PtNiHf₂ (space group Pmc2₁) was studied in r²SCAN, where its unit cell volume (Z = 2) equals 139.6 Å³ and its volume per atom equals 17.45 Å³. Within r²SCAN, CuBaSi (space group P2₁3) is found to have a unit-cell volume (12 atoms) of 289.8 Å³ and a volume per atom of 24.15 Å³.